First-principles data

Hf2Ga on Si(110) by r²SCAN with HSE06 band edges (remark: this method failed its lab check) => Schottky barrier to the conduction band 0.31 eV, Schottky barrier to the valence band 0.81 eV
CsYbTe₄ (P4/nbm) by r²SCAN+rVV10 => D(E_F) 0.58 per eV per atom
ordered Sc₃Te₀.₅Se₀.₅ (Amm2), (001) in-plane biaxial strain of +3%, no out-of-plane cell relaxation by PBEsol (remark: doubtful: the average over energy may be far from the value at the Fermi level itself, and can even change the other way) => DOS within ~0.2 eV of E_F 1.231 states/eV per atom
Cs₅H₂F₃ (C2/m) by HSE06 => calculated band gap E_g 4.3 eV